Calculated properties

According to r²SCAN, AgGeVO5 in C2/c has a magnetic moment of 0.00 μB per formula unit. At the r²SCAN level, Cr3Mn in P4/mmm shows a net moment per formula unit of 0.90 μB. According to PBEsol, FeNbO4 in Cmmm (remark: not the ground state) has a magnetic moment per formula unit of 4.93 μB. At the r²SCAN level, La2AlWN5 in Imm2 shows a net moment m per formula unit of 0.00 Bohr magnetons. According to r²SCAN, CaAlC in R-3m has a total spin moment of 0.00 μB/formula unit. According to r²SCAN+rVV10, Ba2Bi3SbO12 in P-31m has a net magnetic moment of 0.00 μB per formula unit. According to LDA, MnO in P42/mmc (remark: not the ground state) has a total spin moment per formula unit of 2.85 μB. According to r²SCAN+rVV10, NaMgP in P4/nmm has a net magnetic moment of 0.00 μB per formula unit. According to HSE06, Zr2Cu3Ga in R-3m (remark: another spin order may be lower) has a magnetic moment of 2.82 μB per formula unit. According to r²SCAN, K2CrF4 in I4/mmm has a magnetic moment of 4.00 μB per formula unit. At the PBE0 level, Fe3Al2Si4 in Cmcm shows a net moment per formula unit of 0.06 μB. At the r²SCAN level, SrMgAsF in P4/nmm shows a total magnetization of 0.00 μB per formula unit. According to GAM, TmVO4 in I41/amd (remark: other calculations of this phase find no net moment) has a magnetic moment per formula unit of 2.00 μB. At the PBE level, FePtB in Fmmm (remark: another spin order may be lower) shows a total spin moment of 2.55 μB per formula unit. At the r²SCAN level, Li4CrSi5N10 in Cm shows a total magnetic moment per formula unit of 0.00 μB. According to r²SCAN, V3MoS6 in P6322 has a total magnetic moment of 0.00 μB/formula unit. According to r²SCAN, epsilon-Fe3N has a total spin moment of 7.20 μB per formula unit. At the r²SCAN level, CdBe(SCN)4 in P21 shows a magnetic moment of 0.00 μB/formula unit. At the PBEsol level, Nb3Fe2Ni in I4/mmm (remark: another spin order may be lower) shows a total spin moment of 1.67 μB per formula unit. According to HSE06, RbRa2Nb3O10 in Cmc21 has a net moment of 0.00 μB/formula unit. At the PBEsol level, CaMgRu2O6 in P312 (remark: not the ground state) shows a total magnetic moment of 1.05 μB per formula unit. According to LDA, CoTi in Pm-3m (remark: doubtful) has a total magnetic moment of 0.00 μB per formula unit. According to HSE06+D3, AgVOF4 in P21/c has a total magnetic moment per formula unit of 0.00 μB. According to LDA, Pt2Te3 in R-3m has a net magnetic moment of 0.00 μB per formula unit. At the r²SCAN level, Mn6Ru2H in I4/mmm shows a magnetic moment per formula unit of 8.71 μB. At the r²SCAN level, Na4Mo5O16 in I4/mmm (remark: the magnetic order is undecided) shows a total magnetization of 0.66 μB per formula unit. According to r²SCAN+rVV10, NbTeI in P31m has a magnetic moment of 0.00 μB per formula unit. At the r²SCAN level, Ni2Pt3Ge in Cmmm shows a magnetic moment of 0.00 μB per formula unit. At the r²SCAN+rVV10 level, KCrP in P4/nmm (remark: the magnetic order is undecided) shows a magnetic moment of 2.59 μB/formula unit. According to r²SCAN+D3, beta-Cd(OH)2 has a net moment per formula unit of 0.00 μB. According to r²SCAN, Li59AuNb12O60 in P2/m has a total magnetic moment per formula unit of 0.00 μB. At the optB88-vdW level, A15-type V3Ge shows a magnetic moment of 0.00 μB per formula unit.